compound & symmetry & functional & result \\
\hline
rhombohedral NbZr₃C₄ & R-3m, No. 166 & PBE & conventional cell volume (hexagonal axes) 301.6 Å³; number of formula units Z 3 \\
ScNiAl2 & Cmcm & vdW-DF-C09 & conventional cell volume 251.5 Å³; number of formula units Z 4; volume per atom 15.72 Å³ \\
Cd2SSe & R3m & AM05 & conventional cell volume (hexagonal axes, 12 atoms) 321.0 Å³; volume per atom 26.75 Å³ \\
orthorhombic Co₃Sb & Cmcm, No. 63 & r2SCAN & conventional cell volume 226.2 Å³; number of formula units Z 4; volume per atom 14.14 Å³ \\
tetragonal Al₃Ni₄W & I4/mmm, No. 139 & r2SCAN & conventional cell volume 197.1 Å³; number of formula units Z 2 \\
tetragonal In₅GeS₄ & I4/m, No. 87 & PBEsol & conventional cell volume (20 atoms) 435.2 Å³; volume per atom 21.76 Å³ \\
CsIO3 & R3m & r2SCANh & conventional cell volume (hexagonal axes, 15 atoms) 307.7 Å³ \\
RbMgAs & P4/nmm & r2SCAN & conventional cell volume 172.0 Å³; number of atoms in the cell 6 \\
monoclinic zirconium tetrachloride & P2/c, No. 13 & PBE+D3(BJ) & conventional cell volume (Z = 2) 275.6 Å³ \\
rhombohedral Si₅GeSn₄ & R3m, No. 160 & PBEsol & conventional cell volume (hexagonal axes) 772.3 Å³; number of formula units Z 3 \\
cubic Cu₂AgPt & Fm-3m, No. 225 & TM & conventional cell volume (Z = 4) 216.7 Å³ \\
cubic PbMn₄Nb & F-43m, No. 216 & HSE06 & conventional cell volume 447.8 Å³; number of formula units Z 4 \\